Calculated properties

Within r²SCAN, KCr3Si2O9 (P63/mmc) is found to have a net moment of 0.00 μB per atom.

Mg2Co3Ga (R-3m) (-2% biaxial strain in the (0001) plane) was studied in HSE, where its net moment equals 0.98 μB per atom.

Within HSEsol, EuFCl (P4/nmm) is found to have a net moment of 2.33 μB per atom.

Within r²SCAN, BaMn3O6 (C2/m) is found to have a net moment of 0.39 μB per atom.

Within r²SCAN, cuprorivaite (Egyptian blue) is found to have a net moment of 0.06 μB per atom.

Within HSE, TlCuTiSe3 (P21/m) is found to have a net moment of 0.00 μB per atom.

TiNiRh4Zn2 (P4/mmm) was studied in r²SCAN, where its net moment equals 0.28 μB per atom.

Within MS2, NbCo3Ni2 (P4/mmm) is found to have a net moment of 0.97 μB per atom.

MnNiSn (F-43m) was studied in HSE, where its net moment equals 1.35 μB per atom.

La16AgBiIn14O48 (P1) was studied in r²SCANh, where its net moment equals 0.00 μB per atom.

ErSBr (Pmmn) was studied in r²SCAN+D3(BJ), where its net moment equals 1.00 μB per atom.

VRuMn2 (P4/mmm) was studied in r²SCAN+SOC (remark: not the ground state; doubtful), where its net moment equals 1.15 μB per atom.

Within r²SCAN, MgRhCd (P21/c) is found to have a net moment of 0.00 μB per atom.

Within r²SCANh, FeV2O4 (I41/amd) is found to have a net moment of 0.00 μB per atom. Experiment gives FeV2O4 (spinel, Fd-3m) a saturation moment per atom of 0.151 μB.

Within r²SCAN+rVV10, VTe2 (vanadium ditelluride) (P-1) is found to have a net moment of 0.66 μB per atom.

Zr2Fe21B6 (Fm-3m) was studied in r²SCAN, where its net moment equals 1.70 μB per atom.